Computed values

N$_{2}$OTaY (space group Cc)
functional: HSE06
total magnetic moment per formula unit: 0.00 μB

Ga$_{2}$MgZr (space group P4/mmm)
functional: PBEsol
magnetic moment: 0.00 μB/formula unit